Calculated properties

GST-124 in No. 160 was studied in HSE06 with spin–orbit coupling, where its undoped electrical conductivity over relaxation time at 300 K equals 2.9 ×10¹⁸ per Ω m s, its undoped electrical conductivity over relaxation time at 600 K equals 4.5 ×10¹⁸ per Ω m s and its undoped electrical conductivity over relaxation time at 900 K equals 6.4 ×10¹⁸ per Ω m s.
Within r²SCAN, FePdPt4P in P4/mmm (remark: metallic, and in good metals electrons carry most of the heat) is found to have a Pugh's ratio B/G of 2.95, a speed of longitudinal sound waves of 4.64 km s⁻¹, a shear sound velocity of 2.24 km s⁻¹, a mean sound velocity v<sub>m</sub> of 2.52 km s⁻¹, a θ<sub>D</sub> of 305 K and a minimum lattice thermal conductivity κ<sub>min</sub> of 0.84 W/(m·K).
Within r²SCAN, NaIr<sub>2</sub>Ga<sub>2</sub> in No. 127 is found to have an imaginary part of the interband dielectric function at 0.5 eV of 54, an imaginary part of the interband dielectric function at 0.75 eV of 35, an imaginary part of the interband dielectric function at 1 eV of 38, an imaginary part of the interband dielectric function at 1.25 eV of 32, an imaginary part of the interband dielectric function at 1.5 eV of 20 and an imaginary part of the interband dielectric function at 2 eV of 14.
Substitutional Cu on the Ag site in Ag<sub>2</sub>CdSiS<sub>4</sub> in No. 121 was studied in r2SCAN, against HSE06's band edges, where its donor CTL below the CB minimum equals 1.91 eV, its min(E<sub>T</sub> − E<sub>V</sub>, E<sub>C</sub> − E<sub>T</sub>) for the deepest defect level equals 0.19 eV, its defect emission peak energy equals 1.72 eV and its classical capture barrier equals 3.90 eV.
Within r²SCAN, Ag<sub>5</sub>Ga<sub>3</sub> in No. 25 is found to have a 450 nm reflectance of 74 %, a 550 nm reflectance of 76 %, a 633 nm reflectance of 80 % and a 650 nm reflectance of 81 %.
A (010) slab of La<sub>6</sub>CO<sub>5</sub> in No. 12 (film thickness 5.5 Å) was studied in HISS, where its density of states N(E) averaged over approximately E<sub>F</sub> ± 0.2 eV equals 0.729 states/eV per atom.
CaFeOSe in No. 36 was studied in r²SCAN, where its electric field gradient V<sub>zz</sub> at Ca equals -3.06 ×10²¹ V/m², its asymmetry parameter of the electric field gradient at Ca equals 0.44, its magnitude of the Ca quadrupole coupling constant equals 3.02 MHz, its highest pure quadrupole resonance frequency of calcium equals 0.634 MHz, its electric field gradient V<sub>zz</sub> at Fe equals 5.65 ×10²¹ V/m² and its asymmetry parameter of the electric field gradient at Fe equals 0.05.
Ba3Nb4O12 in Im-3m was studied in Boltzmann equation in the hybrid HSE06, where its relative weight of the Wigner coherence term in κ<sub>lat</sub> at 300 K (BTE with the HSE06 hybrid functional) equals 8.48 % and its HSE06 average phonon linewidth-to-frequency ratio at 300 K equals 1.9 %.
Within r2SCAN, with a whole hole, SrO<sub>3</sub> in No. 41 (element: O, hole: whole) is found to have a position of the first maximum in the first derivative of the full-core-hole O K-edge XAS spectrum of 531.1 eV, a position of the first O K-edge XANES peak (full core hole) of 531.5 eV, a full-core-hole (FCH) O 1s photoabsorption cross section at the lowest-energy peak of 2.571 Mb and a position of the most intense feature in the oxygen K-edge spectrum calculated with a full 1s hole of 531.5 eV.
Within r2SCAN+rVV10 with HSE06 band edges, Pb(001)/ZnO(10−10) is found to have an n-SBH of -0.03 eV.
LaS<sub>3</sub> in No. 63 was studied in rev-vdW-DF2, where its E<sub>form</sub> equals -1.3 eV per atom.
The Te vacancy in AgIn<sub>2</sub>SbTe<sub>2</sub> in No. 36 (defect formation energy minimized over growth conditions) was studied in r2SCAN+rVV10 with HSE06 band edges, where its E<sub>f</sub>(q = +2, E<sub>F</sub> = E<sub>VBM</sub>) equals 2.31 eV, its E<sub>f</sub>(q = 0, E<sub>F</sub> = E<sub>VBM</sub>) equals 1.94 eV, its E<sub>f</sub>(q = -2, E<sub>F</sub> = E<sub>VBM</sub>) equals 1.98 eV and its E<sub>f</sub>(q = -3, E<sub>F</sub> = E<sub>VBM</sub>) equals 3.02 eV.